DFT results

tetragonal Rh4MgCa2Ge3 in P-4m2 | r2SCAN meta-GGA | computed band gap 0.0 eV
tetragonal In5CuLa in P4/mmm | r2SCAN meta-GGA | energy of formation -0.4 eV/atom
Ta4ZrVN6 in P-6 | GGA-PBEsol | computed band gap 0.0 eV
cubic Zr4CN3 in Pm-3m | MACE-MPA-0 (machine-learned potential) | lowest optical phonon at the zone centre (negative if imaginary) 150.0 cm⁻¹
hexagonal PdGdP in P63/mmc | r2SCAN meta-GGA | highest mode slope 5.0 cm-1/GPa | highest mode Gruneisen parameter 1.88 | least Gruneisen parameter of modes from 50 cm-1 -2.9 | bulk modulus 116 GPa
monoclinic CoCaSrN2 in C2/m | r2SCAN meta-GGA | electron density of states mass 1.7 m_e | effective density of conduction states at 300 K 5.7e+19 per cm³ | distance to the next conduction band of its spin 0.39 eV | hole mass 4.0 m_e | hole density of states mass 7.9 m_e | effective density of valence states at 300 K 5.6e+20 per cm³
NaSn2(PO4)3 in R-3c, Cl on O's site, site 36f at 0.02 0.19 0.91, in the growth that favours it most | r2SCAN with HSE06 band edges | formation energy with Fermi level in mid gap 1.57 eV
trigonal V2Li2Se3S in P3m1 | PET-OMAD-S (machine-learned potential) | volume 16 Å³/atom
KMnBr2Cl in P4/mmm | HSE06 hybrid DFT | computed band gap 4.6 eV
PbMnI4 in C2/m | r2SCAN+U+rVV10 | energy above hull 21 meV/atom | density 5.54 g/cm³ | formation energy with spin-orbit coupling -0.717 eV/atom
Na5InGe2 in P21/m | r2SCAN meta-GGA | electrons per atom (filled shells, In 5s) 1.2 | band centre from the valence band top (filled shells, In 5s) -5.71 eV | electrons per atom (filled shells, In 5p) 2.2 | band centre from the valence band top (filled shells, In 5p) -2.52 eV | electrons per atom (filled shells, Ge 4s) 1.6 | band centre from the valence band top (filled shells, Ge 4s) -7.57 eV
cubic VN | r2SCAN meta-GGA | reflectance (450 nm) 41 % | reflectance (550 nm) 42 % | reflectance (633 nm) 47 % | reflectance (650 nm) 48 %
Ge7SiC8 in R3m, at 0.5 GPa | GFN1-xTB (tight binding) | density of states within about 0.4 eV of the Fermi level 0.190 states/eV per atom
InGaO3 in R-3c, random mixed crystal | r2SCAN meta-GGA | volume 11 Å³/atom
monoclinic Al4La3Ge2 in C2/m, Zn on the Ge site (ZnGe), 1/6 substitution | HSE06 hybrid DFT | density of states within about 0.4 eV of the Fermi level 0.358 states/eV per atom
MnCrS4 in P2/m | r2SCAN+rVV10 | electrons per atom (filled shells, Mn 3d) 5.3 | band centre from the Fermi level (filled shells, Mn 3d) -3.41 eV | electrons per atom (filled shells, Cr 3d) 4.8 | band centre from the Fermi level (filled shells, Cr 3d) -2.29 eV | electrons per atom (filled shells, S 3p) 4.5 | band centre from the Fermi level (filled shells, S 3p) -2.95 eV